Calculated properties

Sn$_2$Te$_3$ [#12] by r2SCAN+rVV10 -> unit-cell volume 317.7 Å³, number of formula units Z 2
cubic perovskite CdZrO$_3$ by DFT (PBEsol) -> unit cell volume 68.42 Å³, number of formula units Z 1, volume per atom 13.68 Å³
In$_3$BN$_2$As$_2$ [#25] by DFT (r2SCAN) -> conventional cell volume (Z = 1) 143.7 Å³, volume per atom 17.96 Å³
CsTaB$_6$O$_{12}$ [#167] by r2SCAN+rVV10 -> volume of the conventional unit cell (hexagonal axes) 1402 Å³, number of formula units Z 6